Simulation summary

| compound | space group | method | result |
|---|---|---|---|
| LaScS₂ | R3̄m | DFT (r2SCAN) | unit cell volume (hexagonal axes) 256.6 Å³; number of formula units Z 3; volume per atom 21.38 Å³ |
| GaB₂As₃ | P3m1 | DFT (r2SCAN) | unit cell volume 99.23 Å³; number of atoms in the cell 6; volume per atom 16.54 Å³ |
| cubic SrNbO₃ | - | DFT (LDA) | unit cell volume 63.41 Å³; number of formula units Z 1; volume per atom 12.68 Å³ |
| Pb₇Se₆Te | C2/m | PET-OMAD-S (machine-learned potential) | unit cell volume (Z = 2) 816.7 Å³ |